## scheelite HfGeO₄ (001)/cubic Xe (100) stack
r2SCAN+rVV10 results
work of separation: 0.149 J/m²
shortest distance across: 3.48 Å
interface dipole: 0.114 eV

## P-3m1 Sb2Te(0001) on Pnma Ca3SiO(110)
r2SCAN+rVV10 results
remark: this method failed a lab check: work of separation
work of separation: 1.19 J/m²

## cubic LaPb₃ (100)/orthorhombic Cs₂S₃ (010) stack
r2SCAN+rVV10 results
remark: this method failed a lab check: work of separation
work of separation: 0.69 J/m²

## tetragonal TiAl₃ (001)/cubic BaO (100) stack
r2SCAN+rVV10 results
remark: this method failed a lab check: work of separation
work of separation: 1.72 J/m²

## hexagonal Sm (0001)/cubic HfO₂ (111) stack
r2SCAN+rVV10 results
remark: this method failed a lab check: work of separation
work of separation: 1.78 J/m²

## Imm2 SrSi6N8(100) on P42/mnm SnO2(100)
r2SCAN+rVV10 results
work of separation: 3.71 J/m²
shortest distance across: 1.63 Å
interface dipole: -0.0873 eV

## hexagonal Ti₂AlC (0001)/orthorhombic Sb₂Se₃ (101) stack
r2SCAN+rVV10 results
remark: this method failed a lab check: work of separation
work of separation: 3.29 J/m²

## Pnma MoO3(100) on R-3m Bi2Te2Se(0001)
r2SCAN+rVV10 results
work of separation: 0.262 J/m²
shortest distance across: 3.29 Å
interface dipole: 1.71 eV

## P4/nmm WO3(001) on I-42m Cu2CdSnS4(001)
r2SCAN+rVV10 results
work of separation: 0.48 J/m²
shortest distance across: 2.04 Å
interface dipole: 0.40 eV

## hexagonal Nb₂AlC (0001)/body-centered cubic Nb (110) stack, fit 3
r2SCAN+rVV10 results
work of separation: 5.14 J/m²
shortest distance across: 2.84 Å
contact potential: 0.0743 eV

## P-3m1 CaI2(0001) on P-3m1 Nd2O3(0001)
r2SCAN+rVV10 results
work of separation: 0.23 J/m²
shortest distance across: 3.43 Å
interface dipole: -0.27 eV

## cubic HfO₂ (110)/cubic RbCl (100) stack
r2SCAN+rVV10 results
work of separation: 0.479 J/m²
shortest distance across: 2.70 Å
interface dipole: 1.12 eV

## P-3m1 HfTe2(0001) on Fm-3m Cu(111), fit 2
r2SCAN+rVV10 results
work of separation: 1.05 J/m²
shortest distance across: 2.54 Å
contact potential: -0.191 eV

## cubic GaSb (110)/tetragonal Si₃Ge (112) [diamond structure (110)] stack
r2SCAN+rVV10 results
work of separation: 1.55 J/m²
shortest distance across: 2.37 Å
interface dipole: -0.47 eV

## hexagonal Ti₂AlC (0001)/hexagonal ZnO (10-10) stack
r2SCAN+rVV10 results
remark: this method failed a lab check: work of separation
work of separation: 3.59 J/m²

## cubic CeO₂ (110)/tetragonal CuBSe₂ (101) stack
r2SCAN+rVV10 results
work of separation: 0.94 J/m²
shortest distance across: 1.84 Å
interface dipole: -1.70 eV